Task: estimate the PBE+D3(BJ) result for BaCl2 (barium dichloride) (P-3m1).
Answer: unit cell volume 104.7 Å³, number of atoms in the cell 3 and volume per atom 34.91 Å³

Q: What does DFT (r2SCAN) give for ZnKSbBr2Cl4 (C2)?
A: The unit cell volume (Z = 2) is 553.4 Å³ and the volume per atom is 30.75 Å³.